Task: estimate the r2SCAN + spin-orbit coupling result for TaRhSi [Pnma, orthorhombic] (remark: The undoped crystal's own electrons and holes change the coefficient by 10 μV/K or more up to 10²¹ per cm³ at 300 K, up to 10²¹ at 600 K and up to 10²¹ at 900 K, and the second set's often at heavier doping and lower temperature too. Those values hang on the overlap, and on giving electrons and holes the same relaxation time. HSE06 gives these bands no gap).
Answer: 300 K conductivity-to-relaxation-time ratio (undoped) 53 ×10¹⁸ per Ω m s, 600 K conductivity-to-relaxation-time ratio (undoped) 55 ×10¹⁸ per Ω m s and 900 K conductivity-to-relaxation-time ratio (undoped) 58 ×10¹⁸ per Ω m s